Simulation summary

Crystal & Space group & Functional & Result \\
\hline
Ta2NbZn & P21/m & r2SCAN meta-GGA & electrons per atom (filled shells, Ta 5d) 4.1; band centre from the Fermi level (filled shells, Ta 5d) -1.84 eV; electrons per atom (filled shells, Nb 4d) 4.6; band centre from the Fermi level (filled shells, Nb 4d) -1.80 eV; electrons per atom (filled shells, Zn 3d) 9.9; band centre from the Fermi level (filled shells, Zn 3d) -7.35 eV \\
Ta$_2$RuPtSn$_2$ & I$\bar{4}$2d & r2SCAN meta-GGA & electrons per atom (filled shells, Sn 5s) 1.3; band centre from the valence band top (filled shells, Sn 5s) -7.78 eV; electrons per atom (filled shells, Sn 5p) 3.0; band centre from the valence band top (filled shells, Sn 5p) -2.88 eV \\
YGa2Bi & P4/mmm & r2SCAN meta-GGA & electrons per atom (filled shells, Y 4d) 2.2; band centre from the Fermi level (filled shells, Y 4d) -2.73 eV; electrons per atom (filled shells, Ga 4s) 1.4; band centre from the Fermi level (filled shells, Ga 4s) -5.57 eV; electrons per atom (filled shells, Ga 4p) 1.9; band centre from the Fermi level (filled shells, Ga 4p) -3.06 eV \\
NaAc4AuO8 & Cmmm & r2SCAN meta-GGA & electrons per atom (filled shells, Au 5d) 8.7; band centre from the valence band top (filled shells, Au 5d) -4.14 eV; electrons per atom (filled shells, Ac 6d) 1.1; band centre from the valence band top (filled shells, Ac 6d) -1.82 eV; electrons per atom (filled shells, Ac 5f) 0.4; band centre from the valence band top (filled shells, Ac 5f) -1.27 eV \\
LaYCu$_2$O$_2$Se$_2$ & P4mm & r2SCAN meta-GGA & electrons per atom (filled shells, Cu 3d) 9.8; band centre from the valence band top (filled shells, Cu 3d) -2.11 eV; electrons per atom (filled shells, O 2p) 4.8; band centre from the valence band top (filled shells, O 2p) -3.90 eV; electrons per atom (filled shells, Se 4p) 4.9; band centre from the valence band top (filled shells, Se 4p) -3.66 eV \\
SrY$_2$Sn$_2$ & P4/mbm & r2SCAN meta-GGA & electrons per atom (filled shells, Y 4d) 2.1; band centre from the Fermi level (filled shells, Y 4d) -1.50 eV; electrons per atom (filled shells, Sn 5s) 1.4; band centre from the Fermi level (filled shells, Sn 5s) -7.51 eV; electrons per atom (filled shells, Sn 5p) 3.3; band centre from the Fermi level (filled shells, Sn 5p) -2.19 eV \\
Bi$_3$NiMn$_2$O$_9$ & C2/c & r2SCAN+U & electrons per atom (filled shells, Mn 3d) 4.9; band centre from the Fermi level (filled shells, Mn 3d) -4.67 eV; electrons per atom (filled shells, O 2p) 5.0; band centre from the Fermi level (filled shells, O 2p) -3.98 eV \\
Y$_4$NiCr$_3$O$_{12}$ & P$\bar{1}$ & r2SCAN+U & electrons per atom (filled shells, O 2p) 5.0; band centre from the valence band top (filled shells, O 2p) -3.33 eV \\
C$_{22}$H$_{16}$O$_2$ & P1 & r2SCAN+rVV10 & electrons per atom (filled shells, C 2p) 2.8; band centre from the valence band top (filled shells, C 2p) -4.27 eV; electrons per atom (filled shells, H 1s) 0.7; band centre from the valence band top (filled shells, H 1s) -5.21 eV; electrons per atom (filled shells, O 2p) 4.4; band centre from the valence band top (filled shells, O 2p) -3.93 eV \\
Ta$_2$Cr$_4$C$_3$As$_3$ & C2/c & r2SCAN meta-GGA & electrons per atom (filled shells, Ta 5d) 3.9; electrons per atom (filled shells, Cr 3d) 5.0; band centre from the Fermi level (filled shells, Cr 3d) -2.72 eV; electrons per atom (filled shells, C 2p) 3.4; band centre from the Fermi level (filled shells, C 2p) -4.44 eV; electrons per atom (filled shells, As 4s) 1.6 \\
Cu$_2$SeBr$_3$ & C2/m & r2SCAN+rVV10 & electrons per atom (filled shells, Cu 3d) 9.6; band centre from the Fermi level (filled shells, Cu 3d) -1.92 eV; electrons per atom (filled shells, Se 4p) 4.1; band centre from the Fermi level (filled shells, Se 4p) -3.92 eV; electrons per atom (filled shells, Br 4p) 5.4; band centre from the Fermi level (filled shells, Br 4p) -2.77 eV \\
YPtGa$_2$ & Cmcm & r2SCAN meta-GGA & electrons per atom (filled shells, Ga 4p) 2.3; band centre from the Fermi level (filled shells, Ga 4p) -3.19 eV \\